Computed values

r2SCAN+rVV10 predicts that Cs3Fe2S4 [Pnma, #62] has a heat capacity Cv at 50 K of 91.8 J/(mol K), a heat capacity Cv at 100 K of 148.5 J/(mol K), a heat capacity Cv at 200 K of 195.3 J/(mol K), a heat capacity Cv at 298 K of 209.7 J/(mol K), a heat capacity Cv at 600 K of 220.5 J/(mol K) and a heat capacity Cv at 1000 K of 223.2 J/(mol K). r2SCAN+rVV10 predicts that KNdTe2 [R-3m, #166] has a heat capacity Cv at 50 K of 53.6 J/(mol K), a heat capacity Cv at 100 K of 83.6 J/(mol K), a heat capacity Cv at 200 K of 95.2 J/(mol K), a heat capacity Cv at 298 K of 97.6 J/(mol K), a heat capacity Cv at 600 K of 99.2 J/(mol K) and a heat capacity Cv at 1000 K of 99.6 J/(mol K). r2SCAN gives YbBi2O4Cl [P4/mmm, #123] a heat capacity Cv at 50 K of 47.2 J/(mol K), a heat capacity Cv at 100 K of 92.8 J/(mol K), a heat capacity Cv at 200 K of 145.6 J/(mol K), a heat capacity Cv at 298 K of 169.6 J/(mol K), a heat capacity Cv at 600 K of 191.2 J/(mol K) and a heat capacity Cv at 1000 K of 196.0 J/(mol K). r2SCAN predicts that B2 HfRu [Pm-3m] has a heat capacity Cv at 50 K of 13.0 J/(mol K), a heat capacity Cv at 100 K of 32.8 J/(mol K), a heat capacity Cv at 200 K of 44.6 J/(mol K), a heat capacity Cv at 298 K of 47.4 J/(mol K), a heat capacity Cv at 600 K of 49.2 J/(mol K) and a heat capacity Cv at 1000 K of 49.6 J/(mol K). r2SCAN+rVV10 predicts that CH4CsN3 (cesium guanidinate) [Pnma, #62] has a heat capacity Cv at 50 K of 36.0 J/(mol K), a heat capacity Cv at 100 K of 58.5 J/(mol K), a heat capacity Cv at 200 K of 80.1 J/(mol K), a heat capacity Cv at 298 K of 101.7 J/(mol K), a heat capacity Cv at 600 K of 147.6 J/(mol K) and a heat capacity Cv at 1000 K of 177.3 J/(mol K). r2SCAN gives LaBiO2Te [I4mm, #107] a heat capacity Cv at 50 K of 43.0 J/(mol K), a heat capacity Cv at 100 K of 72.5 J/(mol K), a heat capacity Cv at 200 K of 101.5 J/(mol K), a heat capacity Cv at 298 K of 112.5 J/(mol K), a heat capacity Cv at 600 K of 121.5 J/(mol K) and a heat capacity Cv at 1000 K of 123.5 J/(mol K). r2SCAN predicts that CuPtTeO6 [C2/c, #15] has a heat capacity Cv at 50 K of 23.4 J/(mol K), a heat capacity Cv at 100 K of 62.1 J/(mol K), a heat capacity Cv at 200 K of 124.2 J/(mol K), a heat capacity Cv at 298 K of 163.8 J/(mol K), a heat capacity Cv at 600 K of 205.2 J/(mol K) and a heat capacity Cv at 1000 K of 216.9 J/(mol K). r2SCAN+rVV10 gives CaPO3F·2H2O [P-1, #2] a heat capacity Cv at 50 K of 29 J/(mol K), a heat capacity Cv at 100 K of 74 J/(mol K), a heat capacity Cv at 200 K of 133 J/(mol K), a heat capacity Cv at 298 K of 170 J/(mol K), a heat capacity Cv at 600 K of 226 J/(mol K) and a heat capacity Cv at 1000 K of 253 J/(mol K). r2SCAN predicts that YCu3S3 [R-3] has a heat capacity Cv at 50 K of 55.3 J/(mol K), a heat capacity Cv at 100 K of 107.1 J/(mol K), a heat capacity Cv at 200 K of 149.8 J/(mol K), a heat capacity Cv at 298 K of 162.4 J/(mol K), a heat capacity Cv at 600 K of 171.5 J/(mol K) and a heat capacity Cv at 1000 K of 173.6 J/(mol K). r2SCAN gives NaSr3BiO6 [R-3c] a heat capacity Cv at 50 K of 48 J/(mol K), a heat capacity Cv at 100 K of 122 J/(mol K), a heat capacity Cv at 200 K of 201 J/(mol K), a heat capacity Cv at 298 K of 234 J/(mol K), a heat capacity Cv at 600 K of 263 J/(mol K) and a heat capacity Cv at 1000 K of 271 J/(mol K). r2SCAN gives BaCa2MgSi2O8 [P-3, #147] a heat capacity Cv at 50 K of 38 J/(mol K), a heat capacity Cv at 100 K of 108 J/(mol K), a heat capacity Cv at 200 K of 202 J/(mol K), a heat capacity Cv at 298 K of 252 J/(mol K), a heat capacity Cv at 600 K of 315 J/(mol K) and a heat capacity Cv at 1000 K of 336 J/(mol K). r2SCAN+rVV10 gives K2PrCl5 [Pnma, #62] a heat capacity Cv at 50 K of 74.4 J/(mol K), a heat capacity Cv at 100 K of 142.4 J/(mol K), a heat capacity Cv at 200 K of 181.6 J/(mol K), a heat capacity Cv at 298 K of 191.2 J/(mol K), a heat capacity Cv at 600 K of 197.6 J/(mol K) and a heat capacity Cv at 1000 K of 198.4 J/(mol K). r2SCAN+U gives K2MnU3O11 [R-3c] a heat capacity Cv at 50 K of 71 J/(mol K), a heat capacity Cv at 100 K of 177 J/(mol K), a heat capacity Cv at 200 K of 294 J/(mol K), a heat capacity Cv at 298 K of 348 J/(mol K), a heat capacity Cv at 600 K of 401 J/(mol K) and a heat capacity Cv at 1000 K of 415 J/(mol K). r2SCAN gives Nb12WO33 [C2, #5] a heat capacity Cv at 50 K of 129 J/(mol K), a heat capacity Cv at 100 K of 368 J/(mol K), a heat capacity Cv at 200 K of 699 J/(mol K), a heat capacity Cv at 298 K of 865 J/(mol K), a heat capacity Cv at 600 K of 1053 J/(mol K) and a heat capacity Cv at 1000 K of 1109 J/(mol K). r2SCAN+rVV10 predicts that Ga4TeSe3 [P6_3mc, #186] has a heat capacity Cv at 50 K of 69.6 J/(mol K), a heat capacity Cv at 100 K of 132.8 J/(mol K), a heat capacity Cv at 200 K of 176.8 J/(mol K), a heat capacity Cv at 298 K of 188.8 J/(mol K), a heat capacity Cv at 600 K of 196.8 J/(mol K) and a heat capacity Cv at 1000 K of 198.4 J/(mol K). r2SCAN+rVV10 gives Tb7MnI12 [R-3, #148] a heat capacity Cv at 50 K of 296 J/(mol K), a heat capacity Cv at 100 K of 424 J/(mol K), a heat capacity Cv at 200 K of 478 J/(mol K), a heat capacity Cv at 298 K of 490 J/(mol K), a heat capacity Cv at 600 K of 496 J/(mol K) and a heat capacity Cv at 1000 K of 498 J/(mol K).